We ran DFT (r2SCAN) on Nb2Rh2SnGe (Pm, No. 6) and found that its mean atoms-in-molecules (AIM) basin volume for Nb is 15.1 Å³, its mean atoms-in-molecules (AIM) basin volume for Rh is 20.6 Å³, its mean atoms-in-molecules (AIM) basin volume for Sn is 21.1 Å³ and its mean atoms-in-molecules (AIM) basin volume for Ge is 18.6 Å³. When a neutral gold antisite on the palladium site (Au_{Pd}) in PdAuBi6 (R-3, No. 148) (32-atom cell, from the pure elements) is calculated with WC (remark: doubtful: it includes the strain energy of another functional's geometry), the defect formation enthalpy ΔHf is 0.62 eV. We ran r²SCAN+rVV10 on As7In14Se60Si19 glass (remark: a learned potential made the glass) and found that its material density is 4.11 g/cm^3. When holes in Sm2(CN2)3 (C2/m) is calculated with hybrid DFT (HSE06), the max. power factor/τ (T = 300 K) is 9.9 ×10¹⁰ W/(m K² s), the max. power factor/τ (T = 600 K) is 20 ×10¹⁰ W/(m K² s) and the max. power factor/τ (T = 900 K) is 26 ×10¹⁰ W/(m K² s). We ran r²SCAN+rVV10 on Au3SnBi3 (R-3, No. 148) and found that its CIELAB lightness is 86, its a* (CIELAB colour) is -1, its CIELAB b* is 3 and its CIE 1976 a,b chroma is 3. When Tl2AgGaF6 (Fm-3m) is calculated with DFT (r2SCAN), the per-atom electron population of the occupied Tl(6s) states is 1.9, the centroid of the occupied Tl 6s PDOS (E_VBM = 0) is -3.02 eV, the per-atom electron population of the occupied Tl(6p) states is 0.4, the centroid of the occupied Tl 6p PDOS (E_VBM = 0) is -4.03 eV, the per-atom electron population of the occupied Ag(4d) states is 9.9 and the centroid of the occupied Ag 4d PDOS (E_VBM = 0) is -0.80 eV. When conduction electrons in Tl2PbZrS4 (C2/c, No. 15) is calculated with r²SCAN with spin–orbit coupling (remark: The undoped crystal's own electrons and holes change the coefficient by 10 μV/K or more up to 10¹⁸ per cm³ at 900 K, and the second set's often at heavier doping and lower temperature too. Those values hang on the gap, and on giving electrons and holes the same relaxation time. r2SCAN usually makes a gap too narrow. HSE06 gives these bands a gap of 1.19 eV), the peak relaxation-time-normalized power factor at 600 K with S at least 100 μV K⁻¹ in absolute value is 7.2 ×10¹⁰ W/(m K² s). When Cs2PtH4 (P42/mnm) is calculated with hybrid DFT (HSE06), the calculated minimum direct band gap is 4.43 eV, the calculated electronic band gap Eg with SOC included is 4.09 eV and the calculated direct gap Eg,dir with spin-orbit coupling included is 4.13 eV. We ran r²SCAN+rVV10 on hexagonal WC(10-10) on top of tetragonal Cu2ZnGeSe4(001) and found that its shortest distance across the interface is 2.06 angstrom and its interfacial dipole energy is 0.857 eV. When MgPt2Zn3Si2 (P3m1, No. 156) is calculated with DFT (r2SCAN), the mean atoms-in-molecules (AIM) basin volume for Mg is 5.5 Å³, the mean atoms-in-molecules (AIM) basin volume for Pt is 24.2 Å³, the mean atoms-in-molecules (AIM) basin volume for Zn is 13.2 Å³ and the mean atoms-in-molecules (AIM) basin volume for Si is 14.8 Å³. We ran r²SCAN+rVV10 on K2AuP (Cmcm, No. 63) and found that its potassium electric field gradient (Vzz) is -1.22 ×10²¹ V/m², its EFG asymmetry parameter η at the K site is 0.86, its K quadrupolar coupling magnitude is 1.77 MHz, its highest K NQR frequency is 0.989 MHz, its phosphorus electric field gradient (Vzz) is -3.75 ×10²¹ V/m² and its EFG asymmetry parameter η at the P site is 0.20. When Mg2IrAg (P4/mmm, No. 123) is calculated with DFT (r2SCAN), the real part of the dielectric constant at a wavelength of 633 nm is -5.3 and the imaginary part of the dielectric function at 633 nm is 13. When C12H8CuMo3N4O11 (P-1, No. 2) is calculated with r²SCAN+rVV10, the per-atom electron population of the occupied Cu(3d) states is 9.2, the centroid of the occupied Cu 3d PDOS (E_VBM = 0) is -2.06 eV, the per-atom electron population of the occupied Mo(4d) states is 3.4, the centroid of the occupied Mo 4d PDOS (E_VBM = 0) is -4.70 eV, the per-atom electron population of the occupied C(2p) states is 2.6 and the centroid of the occupied C 2p PDOS (E_VBM = 0) is -5.57 eV. We ran DFT (r2SCAN) on a neutral indium antisite on the gallium site (In_{Ga}) (site 4 of 4) in In3Ga4P3As4 (R3m, No. 160) (42-atom cell) and found that its calculated largest gap near EF is 0.321 eV and its calculated highest occupied to lowest unoccupied eigenvalue gap is 0.321 eV. When LiCuIn2Se4 (I-4, No. 82) is calculated with r²SCAN+rVV10, the centroid of the occupied Se 4p PDOS (E_VBM = 0) is -2.95 eV. We ran hybrid DFT (HSE06) on a (110) surface slab of PtCuAl (about 8 Å thick, with Co for the outermost Cu) and found that its density of states within about 0.2 eV of the Fermi energy is 0.210 states/eV per atom, its degree of spin polarisation around EF is 10.20 % and its highest spin moment of any atom is 2.287 μ_B.